Simulation summary

## CdZn$_{3}$Te$_{4}$ [P3m1, #156]
r2SCAN results
volume of the conventional unit cell: 241.4 Å³
number of formula units Z: 1